{"formula": "BaHo2NiO5", "sg": "Immm", "xc": "DFT (r2SCAN)", "mean field temperature without 4f moments [K]": 276, "Curie Weiss temperature without 4f moments [K]": -260, "magnon bandwidth [meV]": 78, "fastest magnon speed [km/s]": 45}